Formula & Symmetry & Case & Method & Result & observed \\
\hline
La$_2$ZnNiO$_6$ & R-3, #148 & - & r2SCAN+U, harmonic & high-to-low edge ratio of the lowest vibrational band gap in r2SCAN with a Hubbard U correction (1 if no gap exists) 1.03; E$_{ZPE}$ (r²SCAN+U) 59.0 meV atom⁻¹; vibrational entropy at 298 K (r2SCAN+U) 217 J/(mol K) & - \\
NaGdCu$_6$O$_8$ & Pm-3, #200 & element: Cu & harmonic phonons (r2SCAN+U, with PBEsol+U's Born charges) & high-to-low edge ratio of the lowest vibrational band gap in r2SCAN with a Hubbard U correction (1 if no gap exists) 1; E$_{ZPE}$ (r²SCAN+U) 58.9 meV atom⁻¹; vibrational entropy at 298 K (r2SCAN+U) 326 J/(mol K); r2SCAN+U harmonic constant-volume heat capacity at 298 K 323 J/(mol K); average vibrational frequency of Cu atoms (r2SCAN+U) 215 1/cm; average force constant of copper (r²SCAN+U) 212 N/m & - \\
CuVSbO$_6$ & Pc, #7 & - & harmonic phonons (r2SCAN+U, with PBEsol+U's Born charges) & high-to-low edge ratio of the lowest vibrational band gap in r2SCAN with a Hubbard U correction (1 if no gap exists) 1; E$_{ZPE}$ (r²SCAN+U) 71.2 meV atom⁻¹; vibrational entropy at 298 K (r2SCAN+U) 157.5 J/(mol K); r2SCAN+U harmonic constant-volume heat capacity at 298 K 166.5 J/(mol K) & - \\
LiNiPO$_4$ & Imma, #74 & - & harmonic phonons (r2SCAN+U, with PBEsol+U's Born charges) & high-to-low edge ratio of the lowest vibrational band gap in r2SCAN with a Hubbard U correction (1 if no gap exists) 1.34; E$_{ZPE}$ (r²SCAN+U) 89.0 meV atom⁻¹; vibrational entropy at 298 K (r2SCAN+U) 95.2 J/(mol K); r2SCAN+U harmonic constant-volume heat capacity at 298 K 115.5 J/(mol K) & - \\
Mg$_3$MnO$_4$ & Pm-3m, #221 & - & harmonic phonons (r2SCAN+U, with PBEsol+U's Born charges) & high-to-low edge ratio of the lowest vibrational band gap in r2SCAN with a Hubbard U correction (1 if no gap exists) 1.08; E$_{ZPE}$ (r²SCAN+U) 66.0 meV atom⁻¹; vibrational entropy at 298 K (r2SCAN+U) 129.6 J/(mol K); r2SCAN+U harmonic constant-volume heat capacity at 298 K 155.2 J/(mol K) & - \\
Li$_2$CrO$_3$ & C2/c, #15 & - & harmonic phonons (r2SCAN+U, with PBEsol+U's Born charges) & high-to-low edge ratio of the lowest vibrational band gap in r2SCAN with a Hubbard U correction (1 if no gap exists) 1; E$_{ZPE}$ (r²SCAN+U) 76.1 meV atom⁻¹; vibrational entropy at 298 K (r2SCAN+U) 85.2 J/(mol K); r2SCAN+U harmonic constant-volume heat capacity at 298 K 108.0 J/(mol K) & - \\
KCoMn$_2$O$_6$ & P-31m, #162 & - & harmonic phonons (r2SCAN+U, with PBEsol+U's Born charges) & high-to-low edge ratio of the lowest vibrational band gap in r2SCAN with a Hubbard U correction (1 if no gap exists) 1.06; E$_{ZPE}$ (r²SCAN+U) 77.5 meV atom⁻¹; vibrational entropy at 298 K (r2SCAN+U) 158 J/(mol K); r2SCAN+U harmonic constant-volume heat capacity at 298 K 176 J/(mol K) & - \\
Na$_2$CuGaO$_4$ & P2/m, #10 & element: Ga & r2SCAN+U, harmonic & high-to-low edge ratio of the lowest vibrational band gap in r2SCAN with a Hubbard U correction (1 if no gap exists) 1; E$_{ZPE}$ (r²SCAN+U) 61.1 meV atom⁻¹; vibrational entropy at 298 K (r2SCAN+U) 161.6 J/(mol K); average vibrational frequency of Ga atoms (r2SCAN+U) 217 1/cm; average force constant of gallium (r²SCAN+U) 270 N/m; r2SCAN+U rms vibrational amplitude of Ga per Cartesian direction at 0 K 0.04 Å & - \\
V6O11 & P-1 & - & harmonic phonons (r2SCAN+U, with PBEsol+U's Born charges) & high-to-low edge ratio of the lowest vibrational band gap in r2SCAN with a Hubbard U correction (1 if no gap exists) 1; E$_{ZPE}$ (r²SCAN+U) 72.6 meV atom⁻¹; vibrational entropy at 298 K (r2SCAN+U) 265 J/(mol K); r2SCAN+U harmonic constant-volume heat capacity at 298 K 313 J/(mol K) & standard entropy 322.38 J/(mol K) (298 K) \\
MgMnO$_3$ & Pnma, #62 & - & harmonic phonons (r2SCAN+U, with PBEsol+U's Born charges) & high-to-low edge ratio of the lowest vibrational band gap in r2SCAN with a Hubbard U correction (1 if no gap exists) 1.04; E$_{ZPE}$ (r²SCAN+U) 75.7 meV atom⁻¹; vibrational entropy at 298 K (r2SCAN+U) 73.5 J/(mol K); r2SCAN+U harmonic constant-volume heat capacity at 298 K 90.0 J/(mol K) & - \\
Zn2NiTa2O8 & C2/c & - & harmonic phonons (r2SCAN+U, with PBEsol+U's Born charges) & high-to-low edge ratio of the lowest vibrational band gap in r2SCAN with a Hubbard U correction (1 if no gap exists) 1.05; E$_{ZPE}$ (r²SCAN+U) 66.0 meV atom⁻¹; vibrational entropy at 298 K (r2SCAN+U) 261 J/(mol K); r2SCAN+U harmonic constant-volume heat capacity at 298 K 248 J/(mol K) & - \\
K$_2$Ti$_4$O$_9$ & C2/c, #15 & - & r2SCAN+U, harmonic & high-to-low edge ratio of the lowest vibrational band gap in r2SCAN with a Hubbard U correction (1 if no gap exists) 1.07; E$_{ZPE}$ (r²SCAN+U) 67.7 meV atom⁻¹; vibrational entropy at 298 K (r2SCAN+U) 291 J/(mol K) & - \\
CuBe$_2$CoO$_4$ & P-3m1, #164 & - & r2SCAN+U, harmonic & high-to-low edge ratio of the lowest vibrational band gap in r2SCAN with a Hubbard U correction (1 if no gap exists) 1; E$_{ZPE}$ (r²SCAN+U) 94.8 meV atom⁻¹; vibrational entropy at 298 K (r2SCAN+U) 93.6 J/(mol K) & - \\
NaCuO$_2$ & C2/m, #12 & - & r2SCAN+U, harmonic & high-to-low edge ratio of the lowest vibrational band gap in r2SCAN with a Hubbard U correction (1 if no gap exists) 1.17; E$_{ZPE}$ (r²SCAN+U) 64.0 meV atom⁻¹; vibrational entropy at 298 K (r2SCAN+U) 80.4 J/(mol K) & - \\
α-AgVO$_3$ & C2/c, #15 & - & r2SCAN+U, harmonic & high-to-low edge ratio of the lowest vibrational band gap in r2SCAN with a Hubbard U correction (1 if no gap exists) 1.23; E$_{ZPE}$ (r²SCAN+U) 62.9 meV atom⁻¹; vibrational entropy at 298 K (r2SCAN+U) 135.0 J/(mol K) & - \\
LiNi$_3$O$_4$ & Pm-3m, #221 & - & r2SCAN+U, harmonic & high-to-low edge ratio of the lowest vibrational band gap in r2SCAN with a Hubbard U correction (1 if no gap exists) 1; E$_{ZPE}$ (r²SCAN+U) 61.8 meV atom⁻¹; vibrational entropy at 298 K (r2SCAN+U) 140.0 J/(mol K); harmonic volumetric phonon heat capacity ρc_v at 298 K calculated with r²SCAN+U 3.85 MJ/(m³·K) & - \\
monoclinic CuO & - & - & harmonic phonons (r2SCAN+U, with PBEsol+U's Born charges) & high-to-low edge ratio of the lowest vibrational band gap in r2SCAN with a Hubbard U correction (1 if no gap exists) 1; E$_{ZPE}$ (r²SCAN+U) 62.7 meV atom⁻¹; vibrational entropy at 298 K (r2SCAN+U) 40.4 J/(mol K); r2SCAN+U harmonic constant-volume heat capacity at 298 K 39.0 J/(mol K) & standard entropy 42.63 J/(mol K) (tenorite, 298 K), heat capacity 42.2 J/(mol K) (298 K, printed as molar C_V) \\
delafossite LaCuO$_2$ & - & - & r2SCAN+U, harmonic & high-to-low edge ratio of the lowest vibrational band gap in r2SCAN with a Hubbard U correction (1 if no gap exists) 1.31; E$_{ZPE}$ (r²SCAN+U) 49.6 meV atom⁻¹; vibrational entropy at 298 K (r2SCAN+U) 110.4 J/(mol K) & - \\
BC$_9$N$_2$ & Cm, #8 & - & r2SCAN+U+rVV10, harmonic & high-to-low edge ratio of the lowest vibrational band gap in r2SCAN with a Hubbard U correction (1 if no gap exists) 1; E$_{ZPE}$ (r²SCAN+U) 167.8 meV atom⁻¹; vibrational entropy at 298 K (r2SCAN+U) 73 J/(mol K) & - \\
cryolite-type Na$_3$CrF$_6$ & - & - & harmonic phonons (r2SCAN+U, with PBEsol+U's Born charges) & high-to-low edge ratio of the lowest vibrational band gap in r2SCAN with a Hubbard U correction (1 if no gap exists) 1.24; E$_{ZPE}$ (r²SCAN+U) 49.6 meV atom⁻¹; vibrational entropy at 298 K (r2SCAN+U) 248 J/(mol K); r2SCAN+U harmonic constant-volume heat capacity at 298 K 213 J/(mol K) & - \\
Li$_2$TiO$_3$ & Imm2, #44 & - & r2SCAN+U, harmonic & high-to-low edge ratio of the lowest vibrational band gap in r2SCAN with a Hubbard U correction (1 if no gap exists) 1; E$_{ZPE}$ (r²SCAN+U) 74.0 meV atom⁻¹; vibrational entropy at 298 K (r2SCAN+U) 87.6 J/(mol K); harmonic volumetric phonon heat capacity ρc_v at 298 K calculated with r²SCAN+U 3.53 MJ/(m³·K) & Li2TiO3 (A): standard entropy 91.76 J/(mol K) (298 K) \\